DFT results

HfTaTi2 in P4/mmm; r2SCAN; Ti–Ta nearest-neighbor distance 2.82 Å; Hf–Ti nearest-neighbor distance 3.01 Å
Fe4Hf5Sc in P4/mmm; r2SCAN; μ_Sc 0.69 μB